Computed values

According to PBEsol+D3(BJ), cubic K4Ba4As3P (P-43m) (remark: doubtful: it includes the strain energy of another functional's geometry) has a mixing enthalpy with respect to F-43m KBaP and F-43m KBaAs of 1.024 meV per atom.
At the r2SCAN+SOC level, cubic Na3Bi (remark: The undoped crystal's own electrons and holes change the coefficient by 10 μV/K or more up to 10¹⁹ per cm³ at 300 K, up to 10²⁰ at 600 K and up to 10²⁰ at 900 K, and the second set's often at heavier doping and lower temperature too. Those values, of which some even have their sign reversed, hang on the gap, and on giving electrons and holes the same relaxation time. r2SCAN can close a real gap. HSE06 gives these bands no gap) shows an intrinsic conductivity normalised by the relaxation time τ at 300 K of 0.60 ×10¹⁸ per Ω m s, an intrinsic conductivity normalised by the relaxation time τ at 600 K of 1.6 ×10¹⁸ per Ω m s and an intrinsic conductivity normalised by the relaxation time τ at 900 K of 3.1 ×10¹⁸ per Ω m s.
According to r2SCAN+rVV10, triclinic C13H15Cl4N3O2Sn (P-1) has an energy above the convex hull of 200 meV per atom, an energy of cohesion of 4.67 eV per atom, a D_calc of 1.94 g cm⁻³ and a formation energy with SOC of -0.354 eV per atom.
According to DFT-r2SCAN, tetragonal YPd6In (P4/mmm) has a modulus of rigidity of 46.1 GPa, a Young's modulus E of 125 GPa, a Poisson coefficient of 0.36, a D_calc of 10.5 g cm⁻³, a bulk modulus of 147 GPa and an elastic anisotropy index Aᵁ of 1.6.
According to DFT-HSE06, tetragonal ZrSnO4 (P-42_1m) has a V/N of 12 Å³ per atom.
At the HSE06+SOC level, holes in defect chalcopyrite ZnGa2Se4 shows an absolute Seebeck coefficient S(T = 300 K) at doping level N = 1e+18 cm⁻³ of 524 uV/K, an absolute Seebeck coefficient S(T = 300 K) at doping level N = 1e+19 cm⁻³ of 329 uV/K, an absolute Seebeck coefficient S(T = 300 K) at doping level N = 1e+20 cm⁻³ of 154 uV/K and an absolute Seebeck coefficient S(T = 300 K) at doping level N = 1e+21 cm⁻³ of 53 uV/K.
According to DFT-r2SCAN, monoclinic CuPdTeO6 (C2/c) has a hole mass 3° off the ab-plane normal of 2.7 m_0, a b-axis hole effective mass of 3.1 m_0 and a hole eff. mass (3° from a) of 5.8 m_0.
According to r2SCAN+DMFT at 600 K with a fixed double counting, paramagnetic, tetragonal LiZnCo4Mo2N8 (P-42m) (double counting: fixed, bands: r2scan, kelvin: 600) has a charge gap of the paramagnetic DMFT solution of 0.0 eV, a maximum persistent local moment μ_loc (one Cartesian component, paramagnetic DMFT) of 1.21 μB and a highest DMFT-calculated instantaneous local moment along the quantization axis of 1.90 μB.